DFT results

Crystal	Symmetry	System	Theory	Remark	Result
MgGe2Se3	Immm	valence-band holes	r2SCAN with spin–orbit coupling	The undoped crystal's own electrons and holes change the coefficient by 10 μV/K or more up to 10¹⁹ per cm³ at 900 K, and the second set's often at heavier doping and lower temperature too. Those values hang on the gap, and on giving electrons and holes the same relaxation time. r2SCAN usually makes a gap too narrow. HSE06 gives these bands a gap of 0.88 eV	S at carrier concentration 1e+18 cm⁻³ and T = 300 K 364 uV/K; S at carrier concentration 1e+19 cm⁻³ and T = 300 K 177 uV/K; S at carrier concentration 1e+20 cm⁻³ and T = 300 K 63 uV/K
Y2MoO6	C2/c	holes	r2SCAN with spin–orbit coupling	-	S at carrier concentration 1e+18 cm⁻³ and T = 300 K 658 uV/K; S at carrier concentration 1e+19 cm⁻³ and T = 300 K 459 uV/K; S at carrier concentration 1e+20 cm⁻³ and T = 300 K 258 uV/K; S at carrier concentration 1e+21 cm⁻³ and T = 300 K 41 uV/K
Sr2OCN2	R-3m	valence-band holes	HSE06 with spin–orbit coupling	-	S at carrier concentration 1e+18 cm⁻³ and T = 300 K 629 uV/K; S at carrier concentration 1e+19 cm⁻³ and T = 300 K 432 uV/K; S at carrier concentration 1e+20 cm⁻³ and T = 300 K 247 uV/K; S at carrier concentration 1e+21 cm⁻³ and T = 300 K 110 uV/K
Ca4PdO6	R-3c	holes	r2SCAN with spin–orbit coupling	-	S at carrier concentration 1e+18 cm⁻³ and T = 300 K 752 uV/K; S at carrier concentration 1e+19 cm⁻³ and T = 300 K 554 uV/K; S at carrier concentration 1e+20 cm⁻³ and T = 300 K 360 uV/K; S at carrier concentration 1e+21 cm⁻³ and T = 300 K 181 uV/K
BiInS2 (bismuth indium sulfide)	C2/c	valence-band holes	HSE06 with spin–orbit coupling	-	S at carrier concentration 1e+20 cm⁻³ and T = 300 K -1 uV/K
Sr4Hf3O10	I4/mmm	holes	r2SCAN with spin–orbit coupling	-	S at carrier concentration 1e+18 cm⁻³ and T = 300 K 648 uV/K; S at carrier concentration 1e+19 cm⁻³ and T = 300 K 452 uV/K; S at carrier concentration 1e+20 cm⁻³ and T = 300 K 267 uV/K; S at carrier concentration 1e+21 cm⁻³ and T = 300 K 141 uV/K
BaSrTi2N4 (barium strontium titanium nitride)	P4mm	valence-band holes	r2SCAN with spin–orbit coupling	The undoped crystal's own electrons and holes change the coefficient by 10 μV/K or more up to 10¹⁸ per cm³ at 900 K, and the second set's often at heavier doping and lower temperature too. Those values hang on the gap, and on giving electrons and holes the same relaxation time. r2SCAN usually makes a gap too narrow. HSE06 gives these bands a gap of 1.83 eV	S at carrier concentration 1e+18 cm⁻³ and T = 300 K 666 uV/K; S at carrier concentration 1e+19 cm⁻³ and T = 300 K 468 uV/K; S at carrier concentration 1e+20 cm⁻³ and T = 300 K 278 uV/K; S at carrier concentration 1e+21 cm⁻³ and T = 300 K 122 uV/K
elpasolite ScNaK2F6	-	n-type carriers	r2SCAN with spin–orbit coupling	The electrons are so heavy that they may hop rather than move in bands, which the calculation assumes	S at carrier concentration 1e+18 cm⁻³ and T = 300 K -863 uV/K; S at carrier concentration 1e+19 cm⁻³ and T = 300 K -665 uV/K; S at carrier concentration 1e+20 cm⁻³ and T = 300 K -467 uV/K; S at carrier concentration 1e+21 cm⁻³ and T = 300 K -271 uV/K